Simulation summary

Formula & Symmetry & Functional & Electronic DOS at the Fermi energy [per eV per atom] \\
\hline
Ca3Ga4Ge6 & C2/m & DFT (r2SCAN) & 0.080 \\
intermetallic Ba4Sn9Bi3 & #194 & DFT (r2SCAN) & 0.44 \\
strontium copper silicide (Sr3Cu3Si) & #12 & DFT (r2SCAN) & 0.46 \\
Li2AuIn & F-43m & DFT (r2SCAN) & 0.29 \\